Simulation summary

We ran r2SCAN on VNi2 [Cmcm] and found that its μ_0M is 0.37 T and its spin polarization at E_F is 27 %. We ran r2SCAN on CuIrO6Te [P-31c] and found that its μ_0M is 0.23 T and its spin polarization at E_F is -100 %. We ran r2SCAN+U+rVV10 on CrSiF6·4H2O [P2_1/c] and found that its μ_0M is 0.26 T. When Fe4RhZr5 [P4/mmm] is calculated with r2SCAN, the μ_0M is 0.22 T and the spin polarization at E_F is -19 %. We ran r2SCAN on Sc3TiAl4 [P4/mmm] and found that its μ_0M is 0.069 T and its spin polarization at E_F is -6 %. When Ba2MgO14Si4V2 [P1] is calculated with r2SCAN+U, the μ_0M is 0.15 T. When RbKPdAs [Ama2] is calculated with r2SCAN+rVV10, the μ_0M is 0.053 T and the spin polarization at E_F is -39 %. When Au3MnPd12 [P4/mmm] is calculated with r2SCAN, the μ_0M is 0.34 T and the spin polarization at E_F is -41 %. When Cl6CrIn2K [P2_1/c] is calculated with r2SCAN+U+rVV10, the μ_0M is 0.13 T. We ran r2SCAN+U on Cd2Cr3O8 [P-1] and found that its μ_0M is 0.47 T. When As3La8NP3 [R-3m] is calculated with r2SCAN+rVV10, the μ_0M is 0.035 T and the spin polarization at E_F is 11 %. We ran r2SCAN on AcB12H12 [P31c] and found that its μ_0M is 0.047 T and its spin polarization at E_F is 92 %. When CrPaS4Tl2 [P2/m] is calculated with r2SCAN, the μ_0M is 0.30 T and the spin polarization at E_F is 84 %. We ran r2SCAN on Nb6MnGa2 [P-62m] and found that its μ_0M is 0.045 T and its spin polarization at E_F is -15 %. When Cu3Mn4O12 [Immm] is calculated with r2SCAN+U, the μ_0M is 0.063 T and the spin polarization at E_F is 67 %. When CuNiPdPt [P4mm] is calculated with r2SCAN, the μ_0M is 0.34 T and the spin polarization at E_F is -59 %. We ran r2SCAN+U+rVV10 on Br9Cs3Cu2Np [P-3m1] and found that its μ_0M is 0.072 T. We ran r2SCAN on PdPt2Rh6 [P4_2/mnm] and found that its μ_0M is 0.062 T and its spin polarization at E_F is 8 %. When PuRb2Se4Y [P2/m] is calculated with r2SCAN+rVV10, the μ_0M is 0.24 T. We ran r2SCAN on K2ZrNb6Cl18 [R-3] and found that its μ_0M is 0.037 T. We ran r2SCAN on LaNpN2Te [Cmcm] and found that its μ_0M is 0.22 T. When AgBr6Ra2 [P2_1/c] is calculated with r2SCAN+rVV10, the μ_0M is 0.038 T. We ran r2SCAN on Cr3GaS5 [P1] and found that its μ_0M is 0.20 T. When Co3Sc4Zn [P4/mmm] is calculated with r2SCAN, the μ_0M is 0.14 T and the spin polarization at E_F is 14 %. When AlCo3Mn2 [Cmmm] is calculated with r2SCAN, the μ_0M is 1.38 T and the spin polarization at E_F is 66 %. When Cs2F6V [Cmcm] is calculated with r2SCAN+U, the μ_0M is 0.071 T. We ran r2SCAN+rVV10 on CeFrS2 [R-3m] and found that its μ_0M is 0.090 T. We ran r2SCAN on As2Fe4Hf [P4_2/mnm] and found that its μ_0M is 1.16 T and its spin polarization at E_F is -58 %. We ran r2SCAN on Pd2Pt4Rh3 [C2/m] and found that its μ_0M is 0.48 T and its spin polarization at E_F is -1 %. We ran r2SCAN+U on CoFeNiO4 [Imma] and found that its μ_0M is 0.51 T. When CoPd [Cmcm] is calculated with r2SCAN, the μ_0M is 1.06 T and the spin polarization at E_F is -60 %. When CoPd (phase not stated) is measured, the saturation moment per atom is 1.16 μB. When C4H20Cl4CoN2O4 [P-1] is calculated with r2SCAN+U+rVV10, the μ_0M is 0.10 T.